Calculated properties

DFT-HSE06 gives the Ti-vacancy pair (Ti_Si–Vac_Si) in 4H-silicon carbide (remark: Ti_Si–v_Si(-4) may not be converged; Ti_Si–v_Si can rearrange into a lower defect) a total spin moment for q = -4 of 0 μB.

DFT-HSE06 gives the As-B pair (As_Si–B_Si) in Si (silicon) a total spin moment for q = 0 of 0 μB.